DFT results

InGa3P3Sb (#156) was studied in HSEsol+SOC, where its unit cell volume equals 184.9 Å³ and its number of formula units Z equals 1.
K3Na3Sb2 (#8) was studied in PET-OMat-S (machine-learned potential), where its unit cell volume equals 585.3 Å³ and its number of formula units Z equals 2.
Zn4S3Te (P-4m2) was studied in PBEsol+D3, where its unit cell volume (8 atoms) equals 168.8 Å³.
Pt3Cu4 (#160) was studied in PET-OMat-S (machine-learned potential), where its unit cell volume (hexagonal axes, Z = 3) equals 287.6 Å³.
Ca2Co2N3 (#12) was studied in PET-OMat-S (machine-learned potential), where its unit cell volume (14 atoms) equals 177.8 Å³ and its volume per atom equals 12.70 Å³.
Within DFT-r2SCAN, LaRu2SiAs (#107) is found to have a unit cell volume (Z = 2) of 182.0 Å³.
Within AM05, SrRu2SiGe (I4mm) is found to have a unit cell volume (Z = 2) of 182.4 Å³.
TiFeCo2Al2 (#156) was studied in DFT-PBE, where its unit cell volume (Z = 1) equals 72.24 Å³.
Within DFT-r2SCAN, SrSb (Immm) is found to have a unit cell volume of 319.1 Å³, a number of formula units Z of 4 and a volume per atom of 39.89 Å³.
Within DFT-r2SCAN, Cr4AlC3 (P63/mmc) is found to have a unit cell volume (Z = 2) of 164.0 Å³.
Within SevenNet-0 (machine-learned potential), SiGeO4 (#65) is found to have a unit cell volume of 106.4 Å³, a number of formula units Z of 2 and a volume per atom of 8.865 Å³.
Pt8NiAu (#83) was studied in MACE-MPA-0 (machine-learned potential), where its unit cell volume (10 atoms) equals 154.9 Å³ and its volume per atom equals 15.49 Å³.
Ti4AlSn (#12) was studied in DFT (LDA), where its unit cell volume (12 atoms) equals 198.1 Å³.
MgTaRuAu (F-43m) was studied in rSCAN, where its unit cell volume (Z = 4) equals 262.2 Å³.
Within DFT-r2SCAN, Pt4GaGe (#123) is found to have a unit cell volume (Z = 1) of 98.31 Å³.
Within SevenNet-l3i5 (machine-learned potential), argutite (GeO2) is found to have a unit cell volume (6 atoms) of 58.38 Å³.
Ta4NbMo2 (#65) was studied in DFT-PBEsol, where its unit cell volume equals 243.5 Å³ and its number of formula units Z equals 2.
Within DFT-HSE06, Ta2Ti3C2N3 (P-6m2) is found to have a unit cell volume (10 atoms) of 104.3 Å³.
Within OFR2, CoPtCu (#44) is found to have a unit cell volume of 74.96 Å³ and a number of atoms in the cell of 6.
Within WC, Pt2CdGa (#123) is found to have a unit cell volume of 62.91 Å³ and a number of formula units Z of 1.
La2NiSi3 (P-62m) was studied in DFT-PBEsol, where its unit cell volume equals 357.8 Å³ and its number of formula units Z equals 3.
Nd3ON2 (Immm) was studied in DFT-r2SCAN, where its unit cell volume equals 200.2 Å³, its number of formula units Z equals 2 and its volume per atom equals 16.68 Å³.
Ag2HgSnSeS3 (#8) was studied in HSEsol, where its unit cell volume equals 394.2 Å³, its number of atoms in the cell equals 16 and its volume per atom equals 24.64 Å³.
Ba4As5P7 (#1) was studied in DFT-PBEsol, where its unit cell volume equals 411.0 Å³ and its number of formula units Z equals 1.
Mn2ZrTiO6 (#146) was studied in SevenNet-l3i5 (machine-learned potential) (remark: not the ground state), where its unit cell volume (hexagonal axes) equals 359.5 Å³, its number of formula units Z equals 3 and its volume per atom equals 11.98 Å³.
Within DFT (LDA), AlS (#225) is found to have a unit cell volume (8 atoms) of 131.9 Å³.
Within rVV10, PbO (#129) is found to have a unit cell volume of 83.14 Å³, a number of formula units Z of 2 and a volume per atom of 20.79 Å³.
Ag2FeSiS4 (#42) was studied in MACE-MPA-0 (machine-learned potential), where its unit cell volume equals 676.6 Å³ and its number of atoms in the cell equals 32.
K6AlO3 (#2) was studied in DFT-r2SCAN, where its unit cell volume (40 atoms) equals 1411 Å³ and its volume per atom equals 35.27 Å³.
Within DFT-r2SCAN, defect chalcopyrite CdAl2Se4 is found to have a unit cell volume (14 atoms) of 364.8 Å³ and a volume per atom of 26.06 Å³.
rock-salt BaO (Fm-3m) was studied in r²SCAN+rVV10, where its unit cell volume (Z = 4) equals 168.0 Å³ and its volume per atom equals 21.00 Å³.
Ba2Bi2O7 (#12) was studied in DFT-PBEsol, where its unit cell volume equals 470.1 Å³, its number of atoms in the cell equals 22 and its volume per atom equals 21.37 Å³.